crystal & symmetry & system & functional & remark & result & lab value \\
\hline
rhombohedral rubidium hexachlorozirconate & R-3 & - & PET-MAD-S 1.6+D3(BJ) (machine-learned potential) & without LO-TO splitting & top zone-centre optical mode 335 1/cm & - \\
cubic Mg4Au4AlGa3 & P-43m & - & HSE06 & - & N(E) within ~0.4 eV of EF 0.333 states/eV per atom; highest Γ-point phonon frequency of the simulation cell 274.3 1/cm; mixing enthalpy with respect to F-43m MgAuGa and F-43m MgAuAl -1.379 meV atom⁻¹ & - \\
BL TaRhTe4 & - & - & r²SCAN+rVV10 & this method failed a lab check: work of separation & work of adhesion (Wad) 0.358 J m⁻² & - \\
orthorhombic Sr3LaMnCrO8 & Amm2 & - & r²SCAN+U & - & band gap pressure coefficient 5.7 meV/GPa; calculated V(dE_g/dV) -0.83 eV; calculated logarithmic volume derivative of the minimum direct bandgap -1.59 eV; d ln μ/d ln V of the magnetic moment μ 0.37; bulk modulus B 147 GPa & - \\
SrAcNpN4 & I4mm & - & r2SCAN & - & average QTAIM charge of Sr 1.53 e; average QTAIM charge of Ac 2.08 e; average QTAIM charge of Np 2.37 e; average QTAIM charge of N -1.50 e & - \\
Ca2Al & I4/mmm & - & r2SCAN & - & R at λ = 450 nm 42 %; R at λ = 550 nm 67 %; R at λ = 633 nm 69 %; R at λ = 650 nm 69 % & - \\
monoclinic Ba3Zn2SnPb3 & Cm & - & PET-OMAD-S (machine-learned potential) & - & mean atomic volume 31.4 Å³ per atom & - \\
orthorhombic BaAuSn2As & Cmcm & - & r²SCAN+rVV10 & - & ratio of absorption cross-section to particle volume for a small sphere suspended in water at wavelengths of 400 to 700 nm 16 μm²/μm³; ratio of absorption cross-section to particle volume for a small sphere suspended in water at wavelengths of 700 to 1350 nm 5.5 μm²/μm³ & - \\
orthorhombic Pd3Ag2Ga & Cmmm & - & r2SCAN & - & principal EFG component Vzz at the Ga site -2.37 ×10²¹ V/m²; η of the EFG at Ga 0.14; magnitude of e²qQ/h at the Ga site 9.79 MHz; highest Ga NQR frequency 4.91 MHz & - \\
tetragonal VMoCr2 & P4/mmm & - & r2SCAN & - & E_f 0.06 eV atom⁻¹ & - \\
Ti2Fe2Rh2GaAl & P-4m2 & - & r2SCAN & - & mean atomic volume 13.0 Å³ per atom & - \\
orthorhombic TaAu3 & Pmmn & - & HSE06 & - & calculated bandgap 0.00 eV & - \\
Ta3Nb3Pd2 & C2/m & - & r2SCAN & - & principal EFG component Vzz at the Pd site -4.02 ×10²¹ V/m²; η of the EFG at Pd 0.28; magnitude of e²qQ/h at the Pd site 64.1 MHz; highest Pd NQR frequency 19.0 MHz & - \\
tetragonal LiSr2CuO4 & P4/mmm & - & r2SCAN & - & E_f -2.18 eV atom⁻¹ & - \\
trigonal BaBiNbO6 & P-31c & - & r2SCAN & - & elastic stiffness C11 177 GPa; elastic stiffness C12 102 GPa; elastic stiffness C13 45.8 GPa; elastic stiffness C33 80.9 GPa; elastic stiffness C44 28.9 GPa; elastic stiffness C15 14.7 GPa & - \\
NaAgPb2I6 & R3 & - & r²SCAN+rVV10 & - & energy above the convex hull 36 meV atom⁻¹; atomization energy per atom 2.67 eV atom⁻¹; mass per unit volume 5.62 g/cc; formation energy with SOC -0.693 eV atom⁻¹ & - \\
hexagonal TiSiC2 & P6_3mc & -3% (10-10) biaxial strain & PBEsol & - & E_strained − E_unstrained 22.05 meV atom⁻¹; average in-plane stress (tensile positive) -10.18 GPa & - \\
monoclinic Sr2AgZnN & P2_1/m & - & r2SCAN & - & product of resistivity and electron mean free path along the least favourable axis 83.1 ×10⁻¹⁶ Ω m² & - \\
monoclinic aluminum trichloride & C2/m & - & r²SCAN+rVV10 & - & energy above the convex hull 0.0 meV atom⁻¹; atomization energy per atom 3.78 eV atom⁻¹; mass per unit volume 2.51 g/cc & cohesive energy 1395.6 kJ/mol (298 K, standard enthalpy of atomisation), density 2.44 g/cm³ (D015) \\
FrAuPuSe3 & Cmcm & - & r²SCAN+rVV10 & - & energy above the convex hull 0.0 meV atom⁻¹; mass per unit volume 8.23 g/cc; formation energy with SOC -1.274 eV atom⁻¹ & - \\
K2SrTiO4 & Pmn21 & - & r2SCAN & - & principal EFG component Vzz at the K site -3.05 ×10²¹ V/m²; η of the EFG at K 0.72; magnitude of e²qQ/h at the K site 4.45 MHz; highest K NQR frequency 2.41 MHz; principal EFG component Vzz at the Sr site 3.53 ×10²¹ V/m²; η of the EFG at Sr 0.26 & - \\
monoclinic Ca4SiN4 & P2_1/c & - & r2SCAN & without LO-TO splitting & top zone-centre optical mode 776 1/cm & - \\
triclinic V4O5(PO4)2 & P1 & - & r²SCAN+U & - & elastic stiffness C24 -2.6 GPa; elastic stiffness C25 5.1 GPa; elastic stiffness C26 -28.3 GPa; elastic stiffness C34 -13.3 GPa; elastic stiffness C35 15.1 GPa; elastic stiffness C36 13.3 GPa & - \\
hexagonal SrLa2Zn6 & P6/mmm & - & r2SCAN & - & frequency-pressure slope of the highest phonon mode 5.0 cm-1/GPa; Grueneisen coefficient of the highest-lying vibrational mode 1.50; minimum mode Grüneisen parameter for frequencies at or above 50 cm-1 0.9; incompressibility 47 GPa & - \\